Simulation summary

crystal & symmetry & theory & remark & result \\
\hline
intermetallic BaLuPd$_{2}$Ga$_{2}$ & #164 & GGA-PBEsol & - & unit cell volume (Z = 1) 132.9 Å³ \\
intermetallic BaCaMgAu$_{2}$ & #119 & GGA-PBEsol & - & conventional cell volume (10 atoms) 270.6 Å³ \\
BiScSeTe$_{2}$ & #166 & rVV10 & - & unit-cell volume (hexagonal axes, 30 atoms) 941.9 Å³; volume per atom 31.40 Å³ \\
ZrSn$_{2}$Se$_{3}$S$_{3}$ & #146 & r2SCAN+D3(BJ) & - & volume of the conventional unit cell (hexagonal axes) 672.3 Å³; number of atoms in the cell 27 \\
tantalum molybdenum nitride (TaMoN$_{2}$) & #187 & SevenNet-0 (machine-learned potential) & doubtful: it relaxed to a cell whose proportions differ from the given one's by over 8% & cell volume V (Z = 1) 42.57 Å³ \\
RaCO$_{3}$ & #57 & r2SCAN+rVV10 & - & unit cell volume (20 atoms) 325.6 Å³ \\
tantalum niobium platinum silicide (TaNb$_{3}$Pt$_{4}$Si$_{4}$) & #6 & PET-OMat-S (machine-learned potential) & - & unit cell volume 184.5 Å³; number of formula units Z 1 \\
La3Co4Sn13 & Pm-3n & r²SCAN & - & conventional cell volume 896.0 Å³; number of formula units Z 2 \\